Calculated properties

Li₂ScPaSe₄ [P2/m]
functional: r2SCAN
energy above hull: 36 meV/atom
cohesive energy: 4.60 eV/atom
states at Fermi level: 0.37 per eV per atom
unenhanced Sommerfeld coefficient: 6.88 mJ/(mol K²)
density: 5.68 g/cm³
formation energy with spin-orbit coupling: -1.645 eV/atom

CaNiAl [Pbcm]
functional: r2SCAN
energy above hull: 66 meV/atom
cohesive energy: 3.83 eV/atom
states at Fermi level: 0.43 per eV per atom
unenhanced Sommerfeld coefficient: 3.06 mJ/(mol K²)
density: 3.65 g/cm³

Ti₄GaAl [C2/m]
functional: r2SCAN
energy above hull: 59 meV/atom
cohesive energy: 4.54 eV/atom
states at Fermi level: 0.47 per eV per atom
unenhanced Sommerfeld coefficient: 6.72 mJ/(mol K²)
density: 4.91 g/cm³

SrLaPt [Pmmn]
functional: r2SCAN+rVV10
energy above hull: 36 meV/atom
cohesive energy: 4.89 eV/atom
states at Fermi level: 0.75 per eV per atom
unenhanced Sommerfeld coefficient: 5.31 mJ/(mol K²)
density: 6.38 g/cm³
formation energy with spin-orbit coupling: -0.757 eV/atom

HfVTe₄ [P2/m]
functional: r2SCAN+rVV10
energy above hull: 79 meV/atom
cohesive energy: 4.29 eV/atom
states at Fermi level: 0.35 per eV per atom
unenhanced Sommerfeld coefficient: 4.86 mJ/(mol K²)
density: 7.04 g/cm³
formation energy with spin-orbit coupling: -0.688 eV/atom

Sc2FePt [P4/mmm]
functional: r2SCAN
energy above hull: 141 meV/atom
cohesive energy: 5.24 eV/atom
states at Fermi level: 0.94 per eV per atom
unenhanced Sommerfeld coefficient: 8.84 mJ/(mol K²)
density: 8.25 g/cm³
formation energy with spin-orbit coupling: -0.632 eV/atom

Ca₃Au₂Al₃ [Pnma]
functional: r2SCAN
energy above hull: 71 meV/atom
cohesive energy: 3.55 eV/atom
states at Fermi level: 0.58 per eV per atom
unenhanced Sommerfeld coefficient: 10.96 mJ/(mol K²)
density: 5.29 g/cm³
formation energy with spin-orbit coupling: -0.594 eV/atom

ScHfNiIr [F-43m]
functional: r2SCAN
energy above hull: 24 meV/atom
cohesive energy: 6.33 eV/atom
states at Fermi level: 0.65 per eV per atom
unenhanced Sommerfeld coefficient: 6.16 mJ/(mol K²)
density: 11.95 g/cm³
formation energy with spin-orbit coupling: -0.792 eV/atom

Ti₅MoN₆ [C2/m]
functional: r2SCAN
energy above hull: 34 meV/atom
cohesive energy: 6.49 eV/atom
states at Fermi level: 0.44 per eV per atom
unenhanced Sommerfeld coefficient: 12.6 mJ/(mol K²)
density: 6.07 g/cm³

Mg₃In [Pmmm]
functional: r2SCAN
energy above hull: 31 meV/atom
cohesive energy: 1.96 eV/atom
states at Fermi level: 0.35 per eV per atom
unenhanced Sommerfeld coefficient: 3.28 mJ/(mol K²)
density: 3.45 g/cm³

MgHfPdAg [F-43m]
functional: r2SCAN
energy above hull: 81 meV/atom
cohesive energy: 4.13 eV/atom
states at Fermi level: 0.57 per eV per atom
unenhanced Sommerfeld coefficient: 5.40 mJ/(mol K²)
density: 9.75 g/cm³
formation energy with spin-orbit coupling: -0.367 eV/atom

La₆RhIn₂ [P-62m]
functional: r2SCAN
energy above hull: 40 meV/atom
cohesive energy: 4.27 eV/atom
states at Fermi level: 1.09 per eV per atom
unenhanced Sommerfeld coefficient: 23.13 mJ/(mol K²)
density: 6.73 g/cm³

NiCoMnS₃ [P2₁/m]
functional: r2SCAN+rVV10
energy above hull: 172 meV/atom
cohesive energy: 4.30 eV/atom
states at Fermi level: 0.28 per eV per atom
unenhanced Sommerfeld coefficient: 3.96 mJ/(mol K²)
density: 4.43 g/cm³

AlV₂O₄ [I4₁/amd]
functional: r2SCAN
energy above hull: 0.0 meV/atom
cohesive energy: 6.30 eV/atom
states at Fermi level: 0.16 per eV per atom
unenhanced Sommerfeld coefficient: 2.66 mJ/(mol K²)
density: 4.57 g/cm³

V₂ZnGa [P4/mmm]
functional: r2SCAN
energy above hull: 0.0 meV/atom
cohesive energy: 3.69 eV/atom
states at Fermi level: 0.33 per eV per atom
unenhanced Sommerfeld coefficient: 3.16 mJ/(mol K²)
density: 7.01 g/cm³

Sc₂RuIn [P4/mmm]
functional: r2SCAN
energy above hull: 0.0 meV/atom
cohesive energy: 4.84 eV/atom
states at Fermi level: 0.31 per eV per atom
unenhanced Sommerfeld coefficient: 2.88 mJ/(mol K²)
density: 6.57 g/cm³

Ti₉ZnAl₂ [P4/mmm]
functional: r2SCAN
energy above hull: 22 meV/atom
cohesive energy: 4.45 eV/atom
states at Fermi level: 0.89 per eV per atom
unenhanced Sommerfeld coefficient: 25.3 mJ/(mol K²)
density: 4.63 g/cm³

Ba₂CuAu₄Ge₃ [P-4m2]
functional: r2SCAN
energy above hull: 34 meV/atom
cohesive energy: 3.82 eV/atom
states at Fermi level: 0.41 per eV per atom
unenhanced Sommerfeld coefficient: 9.6 mJ/(mol K²)
density: 10 g/cm³
formation energy with spin-orbit coupling: -0.508 eV/atom

PtBe [Pm-3m]
functional: r2SCAN
energy above hull: 0.0 meV/atom
cohesive energy: 5.50 eV/atom
states at Fermi level: 0.41 per eV per atom
unenhanced Sommerfeld coefficient: 1.92 mJ/(mol K²)
density: 14.96 g/cm³
formation energy with spin-orbit coupling: -0.742 eV/atom

Y₅InAl₂ [I4/mcm]
functional: r2SCAN
energy above hull: 0.0 meV/atom
cohesive energy: 4.22 eV/atom
states at Fermi level: 0.58 per eV per atom
unenhanced Sommerfeld coefficient: 10.96 mJ/(mol K²)
density: 4.56 g/cm³

hexagonal Sb₂Te
functional: r2SCAN+rVV10
energy above hull: 6 meV/atom
cohesive energy: 2.77 eV/atom
states at Fermi level: 0.05 per eV per atom
unenhanced Sommerfeld coefficient: 0.36 mJ/(mol K²)
density: 6.46 g/cm³
formation energy with spin-orbit coupling: -0.062 eV/atom

Hf₅TiN₅ [C2/m]
functional: r2SCAN
energy above hull: 71 meV/atom
cohesive energy: 7.22 eV/atom
states at Fermi level: 0.34 per eV per atom
unenhanced Sommerfeld coefficient: 8.9 mJ/(mol K²)
density: 12.45 g/cm³
formation energy with spin-orbit coupling: -1.720 eV/atom

hcp Rh [P63/mmc]
functional: r2SCAN
energy above hull: 46 meV/atom
cohesive energy: 5.39 eV/atom
states at Fermi level: 1.57 per eV per atom
unenhanced Sommerfeld coefficient: 3.70 mJ/(mol K²)
density: 12.42 g/cm³
observed: Rh (Fm-3m): cohesive energy 133 kcal/mol (298 K), Sommerfeld coefficient 4.89 mJ/(mol K²); Rh (ccp, Fm-3m): density 12.41 g/cm³ (293 K)

NbCoRuGa [F-43m]
functional: r2SCAN
energy above hull: 67 meV/atom
cohesive energy: 5.47 eV/atom
states at Fermi level: 0.36 per eV per atom
unenhanced Sommerfeld coefficient: 3.36 mJ/(mol K²)
density: 9.56 g/cm³

Y₄B₃C₄ [P-1]
functional: r2SCAN
energy above hull: 0.0 meV/atom
cohesive energy: 6.56 eV/atom
states at Fermi level: 0.17 per eV per atom
unenhanced Sommerfeld coefficient: 4.4 mJ/(mol K²)
density: 4.73 g/cm³

Sr2RuO4 [I41/acd]
functional: r2SCAN
energy above hull: 0.0 meV/atom
cohesive energy: 5.39 eV/atom
states at Fermi level: 0.21 per eV per atom
unenhanced Sommerfeld coefficient: 3.50 mJ/(mol K²)
density: 5.88 g/cm³
observed: Sr2RuO4 (I4/mmm): Sommerfeld coefficient 38.01 mJ/(mol K²) (normal state); Sr2RuO4 (K2NiF4 type, I4/mmm): density 5.911 g/cm³

NbCuZn₁₁ [C2/m]
functional: r2SCAN
energy above hull: 36 meV/atom
cohesive energy: 2.10 eV/atom
states at Fermi level: 0.24 per eV per atom
unenhanced Sommerfeld coefficient: 7.3 mJ/(mol K²)
density: 7.99 g/cm³

TlCuPuSeS₂ [P2₁/m]
functional: r2SCAN+rVV10
energy above hull: 42 meV/atom
cohesive energy: 4.26 eV/atom
states at Fermi level: 0.46 per eV per atom
unenhanced Sommerfeld coefficient: 6.54 mJ/(mol K²)
density: 7.22 g/cm³
formation energy with spin-orbit coupling: -1.064 eV/atom

LaCoSiN [P4/nmm]
functional: r2SCAN
energy above hull: 0.0 meV/atom
cohesive energy: 5.65 eV/atom
states at Fermi level: 0.36 per eV per atom
unenhanced Sommerfeld coefficient: 3.40 mJ/(mol K²)
density: 6.62 g/cm³

Ni3Ge2 [Pmma]
functional: r2SCAN
energy above hull: 10 meV/atom
cohesive energy: 4.60 eV/atom
states at Fermi level: 0.52 per eV per atom
unenhanced Sommerfeld coefficient: 6.15 mJ/(mol K²)
density: 8.53 g/cm³

Sr₃In₂Al [Pnma]
functional: r2SCAN
energy above hull: 40 meV/atom
cohesive energy: 2.73 eV/atom
states at Fermi level: 0.52 per eV per atom
unenhanced Sommerfeld coefficient: 7.38 mJ/(mol K²)
density: 4.03 g/cm³

SrPtAl₄ [Cmcm]
functional: r2SCAN
energy above hull: 84 meV/atom
cohesive energy: 4.26 eV/atom
states at Fermi level: 0.28 per eV per atom
unenhanced Sommerfeld coefficient: 3.96 mJ/(mol K²)
density: 5.45 g/cm³
formation energy with spin-orbit coupling: -0.617 eV/atom